Formula; Space group; Theory; Result
Mg2SnS4; Fd-3m; GGA-PBEsol; "unit cell volume 1173 Å³; number of formula units Z 8"
tetragonal LiScSe2; I4_1/amd, tetragonal; r²SCAN; "unit cell volume 327.7 Å³; number of formula units Z 4"
tetragonal K2TaNbO6; P4/mmm, tetragonal; GGA-PBEsol; "unit cell volume 126.2 Å³; number of formula units Z 1; volume per atom 12.62 Å³"
trigonal Zn2NCl; P3m1, trigonal; AM05; "unit cell volume 64.31 Å³; number of atoms in the cell 4; volume per atom 16.08 Å³"
RuNi; R-3m; GGA-PBEsol; "unit cell volume (hexagonal axes) 72.11 Å³; number of formula units Z 3"
tetragonal In2GaP2As; I4mm, tetragonal; OFR2; unit cell volume (12 atoms) 240.4 Å³
RbBiO2; R-3m; r²SCAN; "unit cell volume (hexagonal axes) 223.0 Å³; number of atoms in the cell 12"
Cd2AlIn3O8; R-3m; HSE; unit cell volume (hexagonal axes, 42 atoms) 544.0 Å³
FeB-type YPt; Pnma; GGA-PBEsol; "unit cell volume 171.4 Å³; number of formula units Z 4; volume per atom 21.42 Å³"
monoclinic Ag3Au3In2; C2, monoclinic; r²SCAN; "unit cell volume 587.8 Å³; number of formula units Z 4"
tetragonal Pt2Si; I4/mmm, tetragonal; mBEEF; "unit cell volume 89.62 Å³; number of formula units Z 2"
orthorhombic Mg3CdF8; Pmmm, orthorhombic; GGA-PBEsol; "unit cell volume 145.5 Å³; number of formula units Z 1"
rhombohedral Ni2MnS3; R-3c, rhombohedral; r²SCAN; "unit cell volume (hexagonal axes) 539.3 Å³; number of formula units Z 6"
VCrB4; Pmmm; MACE-MPA-0 (machine-learned potential); "unit cell volume 45.87 Å³; number of formula units Z 1; volume per atom 7.646 Å³"
CaSi2; I41/amd; vdW-DF-C09; "unit cell volume 243.9 Å³; number of atoms in the cell 12"
cubic AuRhCuZn; F-43m, cubic; DFT-LDA; "unit cell volume 212.1 Å³; number of atoms in the cell 16"
monoclinic Na2CaPbO4; P2/m, monoclinic; r²SCAN; unit cell volume (Z = 1) 107.3 Å³
monoclinic Ni2Ga; P2/m, monoclinic; r²SCAN; unit cell volume (Z = 2) 68.34 Å³
orthorhombic InHCl; Immm, orthorhombic; WC; "unit cell volume 361.5 Å³; number of formula units Z 4; volume per atom 30.13 Å³"
In4B2Sb3As3; P-4m2; GGA-PBEsol; "unit cell volume 304.4 Å³; number of atoms in the cell 12"
BaHf4O9; Pmmn; r²SCAN; "unit cell volume 416.6 Å³; number of atoms in the cell 28; volume per atom 14.88 Å³"
orthorhombic Pt5Zn3; Cmmm, orthorhombic; MACE-MPA-0 (machine-learned potential); unit cell volume (Z = 2) 237.8 Å³
hexagonal KCsS; P6_3/mmc, hexagonal; HSE; "unit cell volume 211.6 Å³; number of atoms in the cell 6"
triclinic K3As4OBr2Cl4F7; P1, triclinic; HSE; "unit cell volume 547.9 Å³; number of atoms in the cell 21"